Crystal; Symmetry; System; experiment; Theory; Remark; Result
Bi₄Sc₂Sr₃; #12; -; -; r²SCAN+SOC; The undoped crystal's own electrons and holes change the coefficient by 10 μV/K or more up to 10¹⁸ per cm³ at 300 K, up to 10²⁰ at 600 K and up to 10²⁰ at 900 K, and the second set's often at heavier doping and lower temperature too. Those values hang on the gap, and on giving electrons and holes the same relaxation time. r2SCAN usually makes a gap too narrow; "intrinsic Seebeck coefficient along the direction of highest electrical conductivity at room temperature 222 μV K⁻¹; intrinsic Seebeck coefficient along the direction of highest electrical conductivity at 600 K 144 μV K⁻¹; intrinsic Seebeck coefficient along the direction of highest electrical conductivity at 900 K 95 μV K⁻¹; intrinsic Seebeck coefficient along the second most conductive axis at room temperature 213 μV K⁻¹; intrinsic Seebeck coefficient along the second most conductive axis at 600 K 239 μV K⁻¹; intrinsic Seebeck coefficient along the second most conductive axis at 900 K 198 μV K⁻¹"
Cs2Rb2Mg4Sb3As; I4mm; -; -; HISS; -; "c13 11.44 GPa; c33 23.79 GPa; c44 8.96 GPa; Poisson's ratio from the Hill-averaged bulk and shear moduli 0.226; longitudinal wave velocity of the polycrystalline aggregate 3.102 km s⁻¹; transverse acoustic velocity v_T in polycrystalline form 1.846 km s⁻¹"
FeMnLaSrO₆; #51; -; -; r²SCAN+U; -; calculated band gap 1.02 eV
Mg₃CaSiN₄; #88; nitrogen vacancy (V_N), 16f site at (0.1, 0.42, 0.45), most favorable growth conditions for the defect; -; r²SCAN with HSE06 band edges; further charges may be stable; "charge-state +3 formation energy (E_F at the VB maximum) -2.53 eV; charge-state +2 formation energy (E_F at the VB maximum) -1.98 eV; charge-state +1 formation energy (E_F at the VB maximum) -0.94 eV; charge-state 0 formation energy (E_F at the VB maximum) 2.50 eV; charge-state -1 formation energy (E_F at the VB maximum) 6.23 eV"
YCl3; C2/m; -; -; r²SCAN+rVV10; -; stiffness matrix element C46 -1.0 GPa
β-silicon nitride; -; conduction-band electrons; -; PBEsol on HSE06 bands; -; maximum phonon energy 143 meV
SrSn0.5Ti0.5O3/Sr0.5Pb0.5TiO3 on KTaO3(001); -; -; -; a dielectric-dependent hybrid+SOC; -; "valence band step from Sr₀.₅Pb₀.₅TiO₃ to SrSn₀.₅Ti₀.₅O₃ -1.260 eV; calculated band gap E_g of SrSn₀.₅Ti₀.₅O₃ 5.191 eV; calculated band gap E_g of Sr₀.₅Pb₀.₅TiO₃ 2.618 eV"
Hf₃SSeTe₄; #156; -; -; DFT-LDA; doubtful: it includes the strain energy of another functional's geometry; formation enthalpy -1.02 eV per atom
BiMgCa; #139; -; -; r²SCAN+rVV10; -; "closest Mg–Bi contact distance 3.15 angstrom; closest Ca–Bi contact distance 3.24 angstrom"
Rb₃Al₂P₃O₁₂; #36; -; -; HSE06 hybrid DFT; -; "calculated minimum direct band gap 6.28 eV; calculated SOC-corrected band gap 6.28 eV"
(100)-oriented MnScAsO surface; #129; top layer MnScAsO, then MnScAsO, from the bulk band edges; -; r2SCAN meta-GGA; -; surface electron affinity χ 3.37 eV
empressite (AgTe); -; -; band gap 0.73 eV (orthorhombic); r2SCAN meta-GGA; -; calculated band gap 0.57 eV